Calculations on tetragonal CaZrCu$_2$ [P4/mmm] with r2SCAN yield a largest local spin moment inside an integration sphere of 0.18 Bohr magnetons.